First-principles data

[CHGNet 0.3.0+D3(BJ) (machine-learned potential)] Mn₃Mg₃Se₄Te₂ in No. 156, +3% (0001) biaxial strain (remark: not the ground state): softest optical mode frequency at q = 0 (negative if unstable) = 19.48 1/cm
[SOGGA11] ordered InP₀.₂As₀.₈ in No. 119, +1.2% (001) biaxial strain: softest optical mode frequency at q = 0 (negative if unstable) = 19.10 1/cm
[r2SCAN meta-GGA] Pt₅Ta in No. 65, pressurized to 4 GPa: softest optical mode frequency at q = 0 (negative if unstable) = 95.76 1/cm
[LDA+U] zinc monoxide (ZnO) in No. 131: softest optical mode frequency at q = 0 (negative if unstable) = 113.6 1/cm
[HSE06 hybrid DFT] AlGaMgO₄ in No. 74, in the unit cell of MgInAlO₄: softest optical mode frequency at q = 0 (negative if unstable) = 142.4 1/cm
[PET-OMat-S (machine-learned potential)] Sn₃Hg₅Se₈ in No. 166: softest optical mode frequency at q = 0 (negative if unstable) = -27.27 1/cm
[r2SCAN+D3(BJ)-ATM] ZrCd₂O₄ in No. 55: softest optical mode frequency at q = 0 (negative if unstable) = 71.49 1/cm, mean electronic dielectric constant ε∞ = 4.782, long-wavelength refractive index n∞ averaged over polarisation directions = 2.187
[DFT (PBEsol)] Ti6ZnSi in P-6m2: softest optical mode frequency at q = 0 (negative if unstable) = 136.5 1/cm
[PET-OMat-S (machine-learned potential)] ZnPdPtSc in No. 119: softest optical mode frequency at q = 0 (negative if unstable) = 97.92 1/cm
[PET-MAD-S 1.6 (machine-learned potential)] Cu2HgPbSSe3 in Cm: softest optical mode frequency at q = 0 (negative if unstable) = 36.94 1/cm
[DFT (PBEsol)] NiSrGe in No. 129: softest optical mode frequency at q = 0 (negative if unstable) = 56.39 1/cm, basal-plane resistivity due to electron-phonon scattering at 300 K = 39.50 μΩ·cm, phonon resistivity ρph parallel to c at T = 300 K = 95.00 μΩ·cm, electron-phonon coupling parameter = 0.637, electronic MFP λe (T = 300 K) = 3.342 nm
[rev-vdW-DF2] Cu2PbTe3 in Imm2 (remark: doubtful: the pseudopotential, basis or grid may have caused an error): softest optical mode frequency at q = 0 (negative if unstable) = 47.49 1/cm